Simulation summary

Rh2Pt7 (#162)
functional: DFT-r2SCAN
cell volume (9 atoms): 135.6 Å³

PtPdNi2Ge4 (#6)
functional: DFT (LDA)
cell volume: 114.3 Å³
number of atoms in the cell: 8

CaAgZn (#12)
functional: PET-OMat-S (machine-learned potential)
cell volume: 270.9 Å³
number of atoms in the cell: 12

Ti4CCl4 (#10)
functional: r2SCAN+D4
cell volume (9 atoms): 155.7 Å³
volume per atom: 17.30 Å³

Y8Rh5C12 (#12)
functional: DFT-r2SCAN
cell volume: 732.0 Å³
number of formula units Z: 2

GaAl2N3 (Cmc21)
functional: PET-OMAD-S+D3(BJ) (machine-learned potential)
cell volume (Z = 4): 254.0 Å³

HgInUCl6 (#163)
functional: r2SCAN+rVV10
cell volume (Z = 2): 614.3 Å³

K2Fe3(P2O7)2·2H2O (P21/c)
functional: r2SCAN+U
cell volume (58 atoms): 691.4 Å³

ordered Hg0.5Cd0.5Te (#46)
functional: DFT-PBE
cell volume (32 atoms): 1162 Å³
volume per atom: 36.30 Å³

Ti4C3Sb (#166)
functional: DFT-PBEsol
cell volume (hexagonal axes, 24 atoms): 295.2 Å³

LiZrPtTl (#216)
functional: r2SCAN+rVV10
cell volume (Z = 4): 278.2 Å³
volume per atom: 17.39 Å³

CaCuO2 (#65)
functional: LDA+U
cell volume: 176.4 Å³
number of atoms in the cell: 16
volume per atom: 11.03 Å³

NiPd7 (Fm-3m)
functional: DFT-r2SCAN
cell volume (32 atoms): 465.0 Å³

GeInGa3Te7 (#156)
functional: rVV10
cell volume (Z = 1): 350.3 Å³

YSn2 (#70)
functional: DFT-HSE06
cell volume (Z = 8): 682.5 Å³

TiRu3Al2 (#65)
functional: DFT-r2SCAN
cell volume (Z = 2): 163.7 Å³